crystal  symmetry  method  remark  ΔE_mix vs. R-3m Ti4Ru and R-3m Nb4Ru [meV/atom]
rhombohedral Ti2Nb2Ru  No. 166  DFT (LDA)  doubtful: the cell and its end members may not have kept one structure  44.09